{"formula": "Pd₅AgSe", "sg": "P4/mmm", "xc": "HSE06", "unit cell volume (7 atoms) [Å³]": 112.9, "volume per atom [Å³]": 16.13}
{"formula": "cubic boron arsenide", "xc": "PBEsol", "unit cell volume [Å³]": 109.1, "number of formula units Z": 4}
{"formula": "Nb₂In", "sg": "P2₁/m", "xc": "r2SCAN", "unit cell volume [Å³]": 114.4, "number of formula units Z": 2, "volume per atom [Å³]": 19.06}
{"formula": "CsHfOF₃", "sg": "P-62m", "xc": "r²SCAN+rVV10", "unit cell volume (Z = 3) [Å³]": 333.9, "volume per atom [Å³]": 18.55}
{"formula": "AlB2-type ScZn₂", "xc": "r2SCAN", "unit cell volume (Z = 1) [Å³]": 51.30, "volume per atom [Å³]": 17.10}
{"formula": "Cs2BeTiO4", "sg": "Pnma", "xc": "r2SCAN", "unit cell volume (32 atoms) [Å³]": 582.7}
{"formula": "B₂NP", "sg": "P3m1", "xc": "PBE", "unit cell volume [Å³]": 35.40, "number of formula units Z": 1}
{"formula": "TaIrCo2", "sg": "P4/mmm", "xc": "PBEsol", "unit cell volume (Z = 1) [Å³]": 50.76}
{"formula": "tungsten ditelluride", "sg": "Pmn2₁", "xc": "r²SCAN+D4", "unit cell volume [Å³]": 318.7, "number of formula units Z": 4}
{"formula": "Hg₄P₆N₁₂O", "sg": "I-43m", "xc": "r2SCAN", "unit cell volume (Z = 2) [Å³]": 595.8}
{"formula": "h-boron nitride", "xc": "GFN1-xTB (tight binding)", "unit cell volume [Å³]": 37.26, "number of formula units Z": 2}
{"formula": "BaSrPdSi₃", "sg": "Fmmm", "xc": "r2SCAN", "unit cell volume [Å³]": 1179, "number of atoms in the cell": 48}
{"formula": "Ti₄ZrN₄", "sg": "I4/m", "xc": "GFN1-xTB (tight binding)", "unit cell volume [Å³]": 187.3, "number of atoms in the cell": 18, "volume per atom [Å³]": 10.40}
{"formula": "Ba₂ZrTiO₆", "sg": "Fm-3m", "xc": "LDA", "unit cell volume [Å³]": 527.7, "number of atoms in the cell": 40}
{"formula": "HfZr2Ti3Nb3Pd3", "sg": "Cmm2", "xc": "PBEsol", "unit cell volume [Å³]": 415.0, "number of atoms in the cell": 24}
{"formula": "Pd₅CuCd₄", "sg": "P4/mmm", "xc": "r2SCAN", "unit cell volume [Å³]": 162.8, "number of atoms in the cell": 10}